First-principles data

monoclinic CaCo2(PO4)2 (C2/c, #15) by r2SCAN+U -> C44 38.3 GPa, C55 35.9 GPa, C66 48.9 GPa, C15 -19.0 GPa, C25 12.4 GPa, C35 -2.0 GPa
monoclinic Zr3CoSi3 (C2/m, #12) by r2SCAN meta-GGA -> C44 128 GPa, C55 97.7 GPa, C66 107 GPa, C15 -4.3 GPa, C25 5.0 GPa, C35 5.8 GPa
triclinic Cu3Fe4V6O24 (P1, #1) by r2SCAN+U -> C44 39.3 GPa, C55 41.3 GPa, C66 44.4 GPa, C14 -9.5 GPa, C15 -15.8 GPa, C16 -0.5 GPa
triclinic MnN (P-1, #2) by r2SCAN meta-GGA -> C44 22.0 GPa, C55 107 GPa, C66 111 GPa, C14 -7.5 GPa, C15 -3.1 GPa, C16 7.1 GPa
monoclinic AgMg(SO4)2 (C2/m, #12) by r2SCAN meta-GGA -> C44 -58.2 GPa, C55 47.5 GPa, C66 6.9 GPa, C15 19.8 GPa, C25 8.3 GPa, C35 4.7 GPa
triclinic BaPd(IO3)4 (P1, #1) by r2SCAN meta-GGA -> C11 32.8 GPa, C12 7.2 GPa, C13 12.5 GPa, C22 60.9 GPa, C23 7.9 GPa, C33 67.8 GPa
R-Nb2O5 by r2SCAN meta-GGA -> C46 1.5 GPa
tetragonal La4Sn2N (I4/mmm, #139) by r2SCAN meta-GGA -> C11 120 GPa, C12 28.9 GPa, C13 41.8 GPa, C33 101 GPa, C44 22.0 GPa, C66 38.9 GPa
tetragonal YRhBN (P4/nmm, #129) by r2SCAN meta-GGA -> C11 272 GPa, C12 143 GPa, C13 164 GPa, C33 353 GPa, C44 98.7 GPa, C66 128 GPa
monoclinic AgAs2O6 (C2/c, #15) by r2SCAN meta-GGA (remark: elastically unstable) -> C11 82.0 GPa, C12 38.2 GPa, C13 21.6 GPa, C22 60.4 GPa, C23 19.7 GPa, C33 123 GPa
monoclinic SrTiSiO5 (C2/c, #15) by r2SCAN meta-GGA -> C46 20.7 GPa
orthorhombic V5W5Si6 (Amm2, #38) by r2SCAN meta-GGA -> C44 151 GPa, C55 130 GPa, C66 127 GPa